First-principles data

melt-quenched amorphous Co66B28C6; r2SCAN (remark: a learned potential made the glass; this method failed its lab check); vibrational thermal conductivity at 300 K 0.89 W/(m K)
melt-quenched amorphous Fe57Co21B17C5; r2SCAN (remark: a learned potential made the glass; this method failed its lab check); vibrational thermal conductivity at 300 K 0.88 W/(m K)